Simulation summary

Q: What does mBEEF give for tetragonal Pt-Ni-Al compound PtNiAl2 (space group I-4m2)?
A: The unit-cell volume is 103.6 Å³, the number of atoms in the cell is 8 and the volume per atom is 12.95 Å³.

Q: What does r²SCAN give for monoclinic Ce8BiTh3O24 (cerium bismuth thorium oxide) (space group P2/m)?
A: The volume of the conventional unit cell (Z = 2) is 990.0 Å³ and the volume per atom is 13.75 Å³.

Q: What does r²SCAN give for Rb2MgVF6 (space group Pmma)?
A: The volume of the unit cell (20 atoms) is 320.6 Å³.

Q: What does r²SCAN give for orthorhombic C3 Si5 (space group Amm2) (remark: doubtful: it relaxed to a cell whose proportions differ from the given one's by over 8%)?
A: The unit cell volume (Z = 2) is 200.3 Å³ and the volume per atom is 12.52 Å³.

Task: estimate the r²SCAN result for tetragonal SrPd2SnSi (strontium palladium tin silicide) (space group P4/nmm).
Answer: volume of the conventional unit cell 206.4 Å³ and number of atoms in the cell 10

Task: estimate the r²SCAN result for rhombohedral Ga2 Ge1 Mg1 O6 (space group R3).
Answer: conventional cell volume (hexagonal axes) 287.4 Å³, number of formula units Z 3 and volume per atom 9.580 Å³

Task: estimate the N12 result for orthorhombic Hf2WN (hafnium tungsten nitride) (space group Immm).
Answer: unit cell volume 124.6 Å³, number of formula units Z 2 and volume per atom 15.58 Å³

Q: What does GGA-PBE give for ScOs2 (space group P63/mmc)?
A: The unit cell volume (Z = 4) is 201.1 Å³ and the volume per atom is 16.75 Å³.

Task: estimate the r²SCAN result for rhombohedral Mg2BiN (magnesium bismuth nitride) (space group R-3m).
Answer: cell volume V (hexagonal axes, 12 atoms) 211.0 Å³

Q: What does r2SCAN+U give for monoclinic Mo1 O12 P4 (space group C2/c)?
A: The volume of the conventional unit cell is 873.1 Å³, the number of formula units Z is 4 and the volume per atom is 12.84 Å³.

Q: What does r²SCAN give for orthorhombic Be1 C1 N2 (space group Pbcm)?
A: The unit cell volume is 148.6 Å³ and the number of formula units Z is 4.

Task: estimate the r²SCAN result for CeNiC2 (space group Amm2).
Answer: unit cell volume (8 atoms) 105.4 Å³ and volume per atom 13.18 Å³

Task: estimate the SevenNet-0 (machine-learned potential) result for monoclinic Bi3 Sb1 Te2 (space group C2/c) (remark: doubtful: it relaxed to a cell whose proportions differ from the given one's by over 8%).
Answer: volume of the conventional unit cell (24 atoms) 816.6 Å³ and volume per atom 34.02 Å³

Task: estimate the r²SCAN result for tetragonal Ti-Pd-Cu compound TiPd2Cu (space group I4/mmm).
Answer: cell volume 112.5 Å³, number of atoms in the cell 8 and volume per atom 14.06 Å³

Task: estimate the r²SCAN result for hexagonal Ac-Pt-Sn compound AcPtSn (space group P-62m).
Answer: cell volume (Z = 3) 231.8 Å³

Task: estimate the r²SCAN result for BiRuO4 (space group P-1).
Answer: unit cell volume 302.9 Å³ and number of atoms in the cell 24